Calculated properties

double antiperovskite Na$_{6}$OSI$_{2}$
functional: HSE
a-axis lattice constant: 9.948 Å
D$_{calc}$: 2.967 g/cm³
mean nearest-neighbour distance: 2.581 Å

Lu (space group P63/mmc)
functional: vdW-DF2
a-axis lattice constant: 3.547 Å
lattice parameter c: 5.521 Å
measured: a = 3.505, c = 5.549 Å (hcp, 297 K)

tetragonal Ag$_{2}$BaBr$_{8}$ (space group I422), -1% uniaxial strain along [110]
functional: GGA-PBEsol
a-axis lattice constant: 7.587 Å
lattice parameter c: 11.85 Å
D$_{calc}$: 4.831 g/cm³
mean nearest-neighbour distance: 2.575 Å
shortest Ag–X distance (X in the first shell): 2.507 Å
longest Ag–X distance (X = first-shell neighbor): 2.514 Å

rhombohedral Sn$_{2}$Co$_{3}$Se$_{2}$ (space group R-3m), iodine on the selenium site, 1 in 8
functional: GGA-PBEsol
a-axis lattice constant: 5.372 Å
lattice parameter c: 13.74 Å
average distance from the dopant site to its 3 nearest neighbors: 2.424 Å
change in average atomic volume: 2.163 %

triclinic ZrSrP$_{2}$O$_{8}$ (space group P-1), selenium on the oxygen site (site 7 of 8), 1 in 32
functional: HSE
a-axis lattice constant: 5.212 Å
b lattice parameter: 7.975 Å
lattice parameter c: 8.011 Å
mean separation between the doped site and its nearest neighbour (NN): 2.120 Å
change in average atomic volume: 4.043 %

orthorhombic MnFeLaSi$_{2}$ (space group F222)
functional: GGA-PBEsol
a-axis lattice constant: 5.609 Å
b lattice parameter: 5.607 Å
lattice parameter c: 10.29 Å
D$_{calc}$: 6.280 g/cm³
mean nearest-neighbour distance: 2.483 Å
average nearest-neighbor distance around Mn (CN = 4): 2.325 Å

Cu2NiSn (space group Fm-3m)
functional: revPBE
a-axis lattice constant: 6.125 Å
measured: a = 5.92 Å (Cu2AlMn type (L21))

PbMn2F6 (space group P-31m), no spin
functional: r²SCAN
a-axis lattice constant: 4.962 Å
D$_{calc}$: 5.826 g/cm³
mean nearest-neighbour distance: 2.042 Å

δ-SnAu, copper on the gold site, 1 in 16
functional: r²SCAN
a-axis lattice constant: 4.349 Å
lattice parameter c: 5.550 Å
average distance from the dopant site to its 8 nearest neighbors: 2.763 Å
change in average atomic volume: -1.175 %

hexagonal Co$_{3}$Rh$_{3}$Mo$_{2}$ (space group P-6m2), copper on the cobalt site, 1 in 9
functional: r²SCAN
a-axis lattice constant: 5.327 Å
lattice parameter c: 4.253 Å
average distance from the dopant site to its 12 nearest neighbors: 2.658 Å
change in average atomic volume: 0.551 %

monoclinic ThBrCl (space group P2$_{1}$/m), sulfur on the bromine site, 1 in 8
functional: r2SCAN+D3(BJ)
a-axis lattice constant: 6.350 Å
b lattice parameter: 3.709 Å
lattice parameter c: 7.249 Å
average distance from the dopant site to its 3 nearest neighbors: 2.738 Å
change in average atomic volume: 1.613 %

rhombohedral VNb$_{4}$ZrN$_{6}$ (space group R3)
functional: r²SCAN
a-axis lattice constant: 5.154 Å
lattice parameter c: 16.51 Å
D$_{calc}$: 7.843 g/cm³
mean nearest-neighbour distance: 2.177 Å

orthorhombic AlIn$_{3}$P$_{2}$Sb$_{2}$ (space group Pmm2)
functional: r²SCAN
a-axis lattice constant: 4.315 Å
b lattice parameter: 4.350 Å
lattice parameter c: 12.23 Å
D$_{calc}$: 4.895 g/cm³
mean nearest-neighbour distance: 2.615 Å

orthorhombic Nb$_{2}$BaO$_{6}$ (space group Pbam)
functional: r²SCAN
a-axis lattice constant: 6.128 Å
b lattice parameter: 10.47 Å
lattice parameter c: 3.898 Å

RbMgSbI6 (space group P312), at 8 GPa
functional: r²SCAN
a-axis lattice constant: 7.290 Å
lattice parameter c: 6.692 Å
D$_{calc}$: 5.354 g/cm³
mean nearest-neighbour distance: 2.845 Å
shortest Rb–X distance (X in the first shell): 3.189 Å
longest Rb–X distance (X = first-shell neighbor): 3.189 Å

orthorhombic Cu$_{3}$Ni (space group Pmmn)
functional: r²SCAN
a-axis lattice constant: 4.113 Å
b lattice parameter: 5.028 Å
lattice parameter c: 4.312 Å
D$_{calc}$: 9.285 g/cm³
mean nearest-neighbour distance: 2.487 Å
shortest interatomic distance: 2.485 Å

monoclinic Sn$_{5}$Ge$_{4}$Si (space group Cm), antimony on the tin site (site 5 of 5), 6.67% Sb
functional: r²SCAN
a-axis lattice constant: 14.28 Å
b lattice parameter: 4.336 Å
lattice parameter c: 10.59 Å
average distance from the dopant site to its 4 nearest neighbors: 2.715 Å
change in average atomic volume: 1.096 %

tetragonal Bi$_{2}$InCu$_{2}$Se$_{2}$O$_{4}$ (space group I4/mmm)
functional: r2SCAN+rVV10
a-axis lattice constant: 3.801 Å
lattice parameter c: 24.59 Å

trigonal Al$_{5}$Ag (space group P-3m1)
functional: r²SCAN
a-axis lattice constant: 2.859 Å
lattice parameter c: 13.68 Å
D$_{calc}$: 4.161 g/cm³
mean nearest-neighbour distance: 2.814 Å
shortest interatomic distance: 2.812 Å

triclinic C$_{5}$H$_{4}$N$_{2}$O$_{3}$Te$_{2}$ (space group P-1)
functional: rVV10
a-axis lattice constant: 6.350 Å
b lattice parameter: 8.196 Å
D$_{calc}$: 3.051 g/cm³
mean nearest-neighbour distance: 1.290 Å

tetragonal GaZn$_{2}$LiSe$_{4}$ (space group I-42m)
functional: r²SCAN
a-axis lattice constant: 5.738 Å
lattice parameter c: 11.14 Å

trigonal GaMg$_{2}$ (space group P31c), cadmium on the gallium site (site 1 of 2), 1 in 18
functional: GGA-PBEsol
a-axis lattice constant: 7.787 Å
lattice parameter c: 6.772 Å
average distance from the dopant site to its 9 nearest neighbors: 2.881 Å
change in average atomic volume: 0.597 %

orthorhombic MgCa$_{2}$Te$_{2}$S (space group Immm)
functional: r²SCAN
a-axis lattice constant: 4.176 Å
b lattice parameter: 6.229 Å
lattice parameter c: 12.76 Å
D$_{calc}$: 3.919 g/cm³
mean nearest-neighbour distance: 2.864 Å
average nearest-neighbor distance around S (CN = 6): 2.919 Å

trigonal Zr$_{6}$CO$_{2}$ (space group P-31m)
functional: r²SCAN
a-axis lattice constant: 5.683 Å
lattice parameter c: 5.230 Å
D$_{calc}$: 6.712 g/cm³
mean nearest-neighbour distance: 2.291 Å
average nearest-neighbor distance around Zr (CN = 3): 2.302 Å

monoclinic Mo$_{3}$S$_{2}$Se$_{4}$ (space group Cm)
functional: r2SCAN+D3(BJ)
a-axis lattice constant: 12.88 Å
b lattice parameter: 3.260 Å
lattice parameter c: 9.873 Å
D$_{calc}$: 6.304 g/cm³
mean nearest-neighbour distance: 2.456 Å
conventional-cell β: 122.0 deg

tetragonal K$_{3}$CsH$_{4}$ (space group I4/mmm), +0.8% biaxial strain in the (001) plane
functional: r²SCAN
a-axis lattice constant: 5.964 Å
lattice parameter c: 11.64 Å
D$_{calc}$: 2.040 g/cm³
mean nearest-neighbour distance: 2.845 Å
shortest Cs–X distance (X in the first shell): 2.982 Å
longest Cs–X distance (X = first-shell neighbor): 3.105 Å

rhombohedral MoZn$_{3}$O$_{6}$ (space group R3), -2% biaxial strain in the (0001) plane
functional: r²SCAN
a-axis lattice constant: 5.080 Å
lattice parameter c: 14.07 Å
D$_{calc}$: 6.148 g/cm³
mean nearest-neighbour distance: 1.890 Å
shortest Mo–X distance (X in the first shell): 1.820 Å
longest Mo–X distance (X = first-shell neighbor): 1.820 Å

CrF3 (space group R-3c)
functional: HSEsol
a-axis lattice constant: 5.009 Å
lattice parameter c: 13.096 Å
measured: a = 4.989, c = 13.219 Å (VF3 type)

In2HfBr2I4 (space group C2/m)
functional: HSE
a-axis lattice constant: 13.54 Å
b lattice parameter: 8.142 Å
lattice parameter c: 8.158 Å
D$_{calc}$: 4.957 g/cm³
mean nearest-neighbour distance: 2.892 Å
conventional-cell β: 126.8 deg

orthorhombic ZrGeO$_{4}$ (space group Cmmm), at 2 GPa
functional: HSE
a-axis lattice constant: 6.485 Å
b lattice parameter: 6.641 Å
lattice parameter c: 3.053 Å
D$_{calc}$: 5.755 g/cm³
mean nearest-neighbour distance: 1.927 Å
shortest Ge–X distance (X in the first shell): 1.869 Å

ZrNbC (space group P-3m1), at 10 GPa
functional: r²SCAN
a-axis lattice constant: 3.164 Å
lattice parameter c: 20.48 Å
D$_{calc}$: 7.338 g/cm³
mean nearest-neighbour distance: 2.215 Å
shortest C–X distance (X in the first shell): 2.174 Å
longest C–X distance (X = first-shell neighbor): 2.280 Å

monoclinic In$_{2}$ScSiSe$_{2}$ (space group C2/c), at 1 GPa
functional: r²SCAN
a-axis lattice constant: 6.893 Å
b lattice parameter: 12.48 Å
lattice parameter c: 6.761 Å
D$_{calc}$: 5.520 g/cm³
mean nearest-neighbour distance: 2.713 Å
mean bond length between the Se site and its 6 nearest neighbours: 2.909 Å